Crystal, Space group, Case, Theory, Seebeck coefficient α for a doping density of 1e+18/cm³ at 600 K [μV K⁻¹], Seebeck coefficient α for a doping density of 1e+19/cm³ at 600 K [μV K⁻¹], Seebeck coefficient α for a doping density of 1e+20/cm³ at 600 K [μV K⁻¹], Seebeck coefficient α for a doping density of 1e+21/cm³ at 600 K [μV K⁻¹]
C16H12Ag2N8, P-1, p-type carriers, r2SCAN + SOC, 690, 492, 296, 106